{"compound": "XeTe2O2F10", "space_group": "P2_1/c", "system": "point defect I_Te", "method": "the study of a defect in HSE06 (with r²SCAN+rVV10's lattice and size correction)", "HSE06 defect acceptor level above the VBM [eV]": 2.90, "deepest defect level from the nearest band edge (HSE06) [eV]": 2.01, "dopant donor level below the CBM (HSE06) [eV]": 2.51}